Calculated properties

| crystal | symmetry | system | functional | remark | result | lab value |
|---|---|---|---|---|---|---|
| intermetallic TiPd$_{2}$Zn | I4/mmm | - | GGA-PBEsol | doubtful | phonon-limited basal-plane resistivity at room temperature 46.35 uOhm cm; ρ$_{c}$ (phonon-limited, 300 K) 39.20 uOhm cm; EPC constant λ 0.165; mean free path of electrons at room temperature 14.34 nm | - |
| Au | R$\bar{3}$m | - | GGA-PBEsol | - | phonon-limited basal-plane resistivity at room temperature 2.832 uOhm cm; ρ$_{c}$ (phonon-limited, 300 K) 3.001 uOhm cm; EPC constant λ 0.196; mean free path of electrons at room temperature 30.74 nm | Au (Fm-3m): electron–phonon coupling constant = 0.13 (femtosecond pump-probe reflectivity); Au (fcc, Fm-3m): resistivity = 2.35 μΩ cm (293 K), resistivity = 2.2 μΩ cm (293 K) |
| ordered Ba$_{0.5}$Ca$_{0.5}$IrN | P$\bar{4}$m2 | - | r²SCAN | - | phonon-limited basal-plane resistivity at room temperature 3.326 uOhm cm; EPC constant λ 0.138 | - |
| intermetallic CuAgSn | P4/nmm | lattice parameters set to CuInSn values | GGA-PBEsol | - | phonon-limited basal-plane resistivity at room temperature 11.77 uOhm cm; ρ$_{c}$ (phonon-limited, 300 K) 20.30 uOhm cm; EPC constant λ 0.701; mean free path of electrons at room temperature 7.226 nm | - |
| Al$_{2}$CNSc$_{6}$ | Fm$\bar{3}$m | +1.2% axial strain in the [111] direction | r²SCAN | - | phonon-limited basal-plane resistivity at room temperature 22.31 uOhm cm; ρ$_{c}$ (phonon-limited, 300 K) 22.14 uOhm cm; EPC constant λ 0.105; mean free path of electrons at room temperature 14.37 nm | - |
| Sr2Y | I4/mmm | on the lattice of Sr2Ca | GGA-PBEsol | doubtful | phonon-limited basal-plane resistivity at room temperature 112.6 uOhm cm; ρ$_{c}$ (phonon-limited, 300 K) 198.6 uOhm cm; EPC constant λ 0.431; mean free path of electrons at room temperature 2.345 nm | - |